Task: estimate the GFN1-xTB (tight binding) result for Ge5Sn (Imm2).
Answer: volume of the conventional unit cell (12 atoms) 304.8 Å³ and volume per atom 25.40 Å³